Rb3NiO2 (P41212) by r2SCAN => effective hole mass parallel to the ab plane 25 m₀, c-axis hole effective mass 23 m₀